Computed values

Crystal; Space group; Functional; Result
rhombohedral Na3Ca3IO8; R-3m; r2SCAN; "electron mass (in the ab plane) 0.54 m_e; electron mass (along c) 0.60 m_e"
Ti3V3Sb2; Pmm2; r2SCAN; magnetic moment 0.00 μB/atom
tetragonal MgCo2Al3; P4/mmm; r2SCAN; "elastic constant (C11) 202 GPa; elastic constant (C12) 68.8 GPa; elastic constant (C13) 86.0 GPa; elastic constant (C33) 112 GPa; elastic constant (C44) 78.4 GPa; elastic constant (C66) 99.0 GPa"
Heusler Ni2VSn; -; PBE+D3; spin moment of V 0.93 μB